| Compound | Space group | System | Method | Formation energy [eV] |
|---|---|---|---|---|
| orthorhombic ordered PbS0.4Se0.6 | Immm | neutral missing Se atom (site 1 of 2), 30-atom cell, μi = μi(pure element) | DFT-PBEsol | 2.12 |